DFT results

rVV10 run on nickel finished: cell volume (4 atoms) = 44.27 Å³, volume per atom = 11.07 Å³
r²SCAN run on Sc3Hf4 [P63/m] finished: cell volume (Z = 2) = 324.0 Å³
GGA-PBE run on monoclinic Ag4PdAuSn2 [Pm] finished: cell volume (8 atoms) = 153.0 Å³, volume per atom = 19.13 Å³
r²SCAN+rVV10 run on rhombohedral cesium iodate [R3m] finished: cell volume (hexagonal axes, Z = 3) = 295.8 Å³
GGA-PBEsol run on hexagonal TiWN2 [P-6m2] finished: cell volume (Z = 3) = 117.7 Å³, volume per atom = 9.805 Å³
WC run on cubic ScPtAs [F-43m] finished: cell volume (12 atoms) = 227.7 Å³
r²SCAN+rVV10 run on orthorhombic In2SnO5 [Pbcn] finished: cell volume (Z = 4) = 407.7 Å³
vdW-DF2 run on orthorhombic MgY2O4 [Cmce] finished: cell volume = 370.7 Å³, number of atoms in the cell = 28